Formula  Symmetry  Case  Functional  Long-wavelength refractive index (HSE06-IPA)  Static-limit birefringence Δn(0) at the HSE06 independent-particle level
rhombohedral Cs6H6Si43  R32  wavelength: 193  HSE06 with independent particles, at long wavelengths  3.36  0.052